First-principles data

When calcite-type gallium borate is calculated with r2SCAN+rVV10, the unit cell volume (hexagonal axes, 30 atoms) is 255.3 Å³. When C₈H₁₁NO₃S₂ (P1̄, #2) is calculated with r2SCAN+rVV10, the conventional cell volume is 498.5 Å³ and the number of atoms in the cell is 50.